Computed values

| Formula | Space group | Theory | Result |
|---|---|---|---|
| C12H4Cl8CrN2 | C2/c | r2SCAN+rVV10 | average net Bader charge per Cr atom 1.79 e; average net Bader charge per C atom 0.17 e; average net Bader charge per N atom -1.06 e; average net Bader charge per H atom 0.12 e; average net Bader charge per Cl atom -0.27 e |
| C14H9BrN2 | P2_1 | r2SCAN+rVV10 | average net Bader charge per C atom 0.14 e; average net Bader charge per H atom 0.08 e; average net Bader charge per N atom -1.27 e; average net Bader charge per Br atom -0.08 e |
| HfRh6Ge4 | P-6m2 | DFT-r2SCAN | average net Bader charge per Hf atom 1.85 e; average net Bader charge per Rh atom -0.51 e; average net Bader charge per Ge atom 0.30 e |
| ThGeI6 | P-31m | r2SCAN+rVV10 | average net Bader charge per Th atom 2.23 e; average net Bader charge per Ge atom 0.71 e; average net Bader charge per I atom -0.49 e |
| TiTaCu2Si4 | P4mm | DFT-r2SCAN | average net Bader charge per Ti atom 1.29 e; average net Bader charge per Ta atom 1.08 e; average net Bader charge per Cu atom -0.23 e; average net Bader charge per Si atom -0.48 e |
| Rb2NaFeF6 | Fm-3m | r2SCAN+U | average net Bader charge per Rb atom 0.91 e; average net Bader charge per Na atom 0.90 e; average net Bader charge per Fe atom 2.12 e; average net Bader charge per F atom -0.81 e |
| CsN2H5S2O6 | P212121 | r2SCAN+rVV10 | average net Bader charge per Cs atom 0.93 e; average net Bader charge per N atom -1.33 e; average net Bader charge per H atom 0.50 e; average net Bader charge per S atom 3.84 e; average net Bader charge per O atom -1.41 e |
| BaAlGeH | P3m1 | DFT-r2SCAN | average net Bader charge per Ba atom 1.30 e; average net Bader charge per Al atom 1.74 e; average net Bader charge per Ge atom -2.22 e; average net Bader charge per H atom -0.82 e |
| Tl3CaIn3I8 | R-3m | r2SCAN+rVV10 | average net Bader charge per Tl atom 0.58 e; average net Bader charge per Ca atom 1.52 e; average net Bader charge per In atom 0.64 e; average net Bader charge per I atom -0.65 e |
| Nb3AuC2 | P6_3/mmc | DFT-r2SCAN | average net Bader charge per Nb atom 1.60 e; average net Bader charge per Au atom -1.07 e; average net Bader charge per C atom -1.87 e |
| CsRb2Sn2F7 | C2/m | DFT-r2SCAN | average net Bader charge per Cs atom 0.92 e; average net Bader charge per Rb atom 0.90 e; average net Bader charge per Sn atom 1.56 e; average net Bader charge per F atom -0.83 e |
| Ti3In2Al | P4/mmm | DFT-r2SCAN | average net Bader charge per Ti atom 0.82 e; average net Bader charge per In atom -0.84 e; average net Bader charge per Al atom -0.78 e |
| Sb2Se | C2/m | r2SCAN+rVV10 | average net Bader charge per Sb atom 0.32 e; average net Bader charge per Se atom -0.64 e |
| Ba3Au2In9 | Immm | DFT-r2SCAN | average net Bader charge per Ba atom 1.20 e; average net Bader charge per Au atom -0.94 e; average net Bader charge per In atom -0.19 e |
| BaAuScTe2Se | Cmcm | r2SCAN+rVV10 | average net Bader charge per Ba atom 1.40 e; average net Bader charge per Au atom -0.29 e; average net Bader charge per Sc atom 1.74 e; average net Bader charge per Te atom -0.94 e; average net Bader charge per Se atom -0.97 e |
| Mg2TaAlB8 | P6/mmm | DFT-r2SCAN | average net Bader charge per Mg atom 1.67 e; average net Bader charge per Ta atom 1.56 e; average net Bader charge per Al atom 2.37 e; average net Bader charge per B atom -0.91 e |
| Pu3Pb | Pm-3m | DFT-r2SCAN | average net Bader charge per Pu atom 0.50 e; average net Bader charge per Pb atom -1.51 e |
| Y2AuGe2 | P4/mbm | DFT-r2SCAN | average net Bader charge per Y atom 1.64 e; average net Bader charge per Au atom -1.16 e; average net Bader charge per Ge atom -1.06 e |
| Zr6Ga2B | P-62m | DFT-r2SCAN | average net Bader charge per Zr atom 0.92 e; average net Bader charge per Ga atom -1.69 e; average net Bader charge per B atom -2.11 e |
| KMgRhCl6 | P312 | r2SCAN+rVV10 | average net Bader charge per K atom 0.88 e; average net Bader charge per Mg atom 1.73 e; average net Bader charge per Rh atom 1.04 e; average net Bader charge per Cl atom -0.61 e |
| YCuIn | P6_3/mmc | DFT-r2SCAN | average net Bader charge per Y atom 1.64 e; average net Bader charge per Cu atom -0.83 e; average net Bader charge per In atom -0.81 e |
| Ca2Pd3As | R-3m | DFT-r2SCAN | average net Bader charge per Ca atom 1.36 e; average net Bader charge per Pd atom -0.72 e; average net Bader charge per As atom -0.58 e |
| Ba3CuNb2O9 | C2/m | r2SCAN+U | average net Bader charge per Ba atom 1.60 e; average net Bader charge per Cu atom 1.27 e; average net Bader charge per Nb atom 2.80 e; average net Bader charge per O atom -1.30 e |
| CoGa2Se4 | P-3m1 | r2SCAN+rVV10 | average net Bader charge per Co atom 0.62 e; average net Bader charge per Ga atom 1.01 e; average net Bader charge per Se atom -0.66 e |
| LiSmCu2P2 | P-3m1 | DFT-r2SCAN | average net Bader charge per Li atom 0.86 e; average net Bader charge per Sm atom 1.66 e; average net Bader charge per Cu atom 0.05 e; average net Bader charge per P atom -1.31 e |
| VMoS4 | P-6m2 | r2SCAN+rVV10 | average net Bader charge per V atom 1.51 e; average net Bader charge per Mo atom 1.31 e; average net Bader charge per S atom -0.71 e |
| HfMnSi2 | Pbam | DFT-r2SCAN | average net Bader charge per Hf atom 1.51 e; average net Bader charge per Mn atom 0.00 e; average net Bader charge per Si atom -0.75 e |
| ordered LiMg0.5Hg1.5 | P4/mmm | DFT-r2SCAN | average net Bader charge per Li atom 0.87 e; average net Bader charge per Mg atom 1.54 e; average net Bader charge per Hg atom -1.09 e |
| CrAs4 | C2/c | DFT-r2SCAN | average net Bader charge per Cr atom 0.95 e; average net Bader charge per As atom -0.24 e |
| Fe13Si3 | Amm2 | DFT-r2SCAN | average net Bader charge per Fe atom 0.05 e; average net Bader charge per Si atom -0.22 e |
| SrPtAuSn2 | P4/nmm | DFT-r2SCAN | average net Bader charge per Sr atom 1.44 e; average net Bader charge per Pt atom -1.45 e; average net Bader charge per Au atom -0.88 e; average net Bader charge per Sn atom 0.44 e |
| TaNb2Mo | P4/mmm | DFT-r2SCAN | average net Bader charge per Ta atom -0.09 e; average net Bader charge per Nb atom 0.33 e; average net Bader charge per Mo atom -0.58 e |